First-principles data

According to DFT (r2SCAN), TaVRh intermetallic (Amm2, no. 38) has a permittivity at 633 nm (ε1) of 1.9 and a permittivity at 633 nm (ε2) of 33. According to DFT (r2SCAN), ScZr2Ga9 (P4/mmm) has a permittivity at 633 nm (ε1) of -2.1 and a permittivity at 633 nm (ε2) of 21. According to DFT (r2SCAN), scandium nickel silicide (ScNi6Si4) (P-6m2, no. 187) has a permittivity at 633 nm (ε1) of 3.3 and a permittivity at 633 nm (ε2) of 19. At the DFT (r2SCAN) level, Nb5V2Mo4 intermetallic (C2/m, no. 12) shows a permittivity at 633 nm (ε1) of -4.0 and a permittivity at 633 nm (ε2) of 28. At the DFT (r2SCAN) level, Y2Pt4ZnSn3 (P-4m2) shows a permittivity at 633 nm (ε1) of -3.6 and a permittivity at 633 nm (ε2) of 11. At the DFT (r2SCAN) level, ZrPTe (Immm, no. 71) shows a permittivity at 633 nm (ε1) of 11 and a permittivity at 633 nm (ε2) of 11. At the DFT (r2SCAN) level, actinium ruthenium osmium silicide (AcRuOsSi2) (I-4m2, no. 119) shows a permittivity at 633 nm (ε1) of 7.6 and a permittivity at 633 nm (ε2) of 13. At the DFT (r2SCAN) level, tantalum gold gallium carbide (Ta4AuGaC2) (P-6m2, no. 187) shows a permittivity at 633 nm (ε1) of -0.28 and a permittivity at 633 nm (ε2) of 22. At the DFT (r2SCAN) level, YPd3Ga2 (P63/mmc) shows a permittivity at 633 nm (ε1) of -3.5 and a permittivity at 633 nm (ε2) of 7.2. According to DFT (r2SCAN), ordered W0.375Mo0.625 (Pmm2, no. 25) has a permittivity at 633 nm (ε1) of 4.2 and a permittivity at 633 nm (ε2) of 30. At the DFT (r2SCAN) level, Sc6Rh2Sn (Immm) shows a permittivity at 633 nm (ε1) of -1.5 and a permittivity at 633 nm (ε2) of 18. At the DFT (r2SCAN) level, Cu5Au4Zn intermetallic (C2/m, no. 12) shows a permittivity at 633 nm (ε1) of -11 and a permittivity at 633 nm (ε2) of 6.0. At the DFT (r2SCAN) level, WMnCoIr intermetallic (Pmmm, no. 47) shows a permittivity at 633 nm (ε1) of 7.7 and a permittivity at 633 nm (ε2) of 42. According to DFT (r2SCAN), NiIr2Zn intermetallic (C2/m, no. 12) has a permittivity at 633 nm (ε1) of -12 and a permittivity at 633 nm (ε2) of 24. At the DFT (r2SCAN) level, Nd3Ni2Sn7 intermetallic (Cmmm, no. 65) shows a permittivity at 633 nm (ε1) of -4.2 and a permittivity at 633 nm (ε2) of 21. At the DFT (r2SCAN) level, Ca2MgRh2 intermetallic (P4/mbm, no. 127) shows a permittivity at 633 nm (ε1) of 0.65 and a permittivity at 633 nm (ε2) of 19.